Computed values

Compound & Space group & Theory & Superconducting gap Δ [meV] & Relative width of the superconducting gap distribution [%] & λ$_{L}$ [nm] & Coherence length in the superconducting state [nm] & Electronic heat capacity coefficient renormalised by electron-phonon coupling [mJ/(K² mol of formula units)] & Density of states at the Fermi level for both spins [per eV per atom] \\
\hline
CLa$_{3}$Pb & Pm-3m & r2SCAN & 0.56 & 94 & 88 & 95 & 10 & 0.49 \\